Computed values

Formula	Space group	Functional	States at the Fermi level [per eV per atom]
Au3 In1 Sr4	Pmm2, No. 25	r²SCAN	0.62
Y2Sc5Ir3	Cmc21	r²SCAN	1.01
Sc14 Ti1 Zr1	Amm2, No. 38	r²SCAN	0.88
Ga2 Pd9 Sb1	P4/mmm, No. 123	r²SCAN	0.67
Rh1 Ta5	Cmmm, No. 65	r²SCAN	0.65
Au4 Sc3 Si4	Immm, No. 71	r²SCAN	0.22
Ag6 Au3 In2	C2/m, No. 12	r²SCAN	0.27
Ag2 Au9 Ca1	R3̄m, No. 166	r²SCAN	0.28
Au3 Cu12 Zn1	P4/mmm, No. 123	r²SCAN	0.28
Bi1 La1 Rh3	Imma, No. 74	r²SCAN	0.44
Sr2Pd3InSb4	P-4m2	r²SCAN+rVV10	0.35
I8 Mn3 Na1	R3̄m, No. 166	r²SCAN+U+rVV10	0.70
Hf2 N6 Nb1 Zr3	C2/m, No. 12	r²SCAN	0.31
Ge1 Se4 Si3 Y8	R3̄m, No. 166	r²SCAN	0.14
Ga2 Ru3 Zr2	C2/m, No. 12	r²SCAN	0.55
Ag2 Ga1 S4 Zn1	I4̄, No. 82	r²SCAN	0.70
Cr1 Ni3 Rh4	Pmma, No. 51	r²SCAN	1.18
As2 La1 Mn1 Ru1	I4̄m2, No. 119	r²SCAN	0.45
Cu2 In1 Zr2	P4₂/mnm, No. 136	r²SCAN	0.41
V2WSe6	C2/m	r²SCAN+rVV10	0.26
P1 Se1 Y1	Pnma, No. 62	r²SCAN	0.007
Ir1 Rh2 V3	Cmmm, No. 65	r²SCAN	0.85
Ba2GaBi5	I4mm	r²SCAN+rVV10	0.48
Ag1 In1 Y6	I4/mmm, No. 139	r²SCAN	0.53
O1 Pu1 Tl1	P4/nmm, No. 129	r²SCAN	0.87
Ir2 Y1	P6₃/mmc, No. 194	r²SCAN	0.23
As4 La2 Rh3 V1	P4̄m2, No. 115	r²SCAN	0.39
Ba3 O7 Sb2	I4/mmm, No. 139	r²SCAN	0.14
PrPtSb	P63mc	r²SCAN	0.26
Ca1 Co1 Ga5	P4/mmm, No. 123	r²SCAN	0.36
Br6 Ca1 K1 Mn1	P3̄1c, No. 163	r²SCAN+U+rVV10	1.04
S2 Se1 Zr2	C2/c, No. 15	r²SCAN	0.48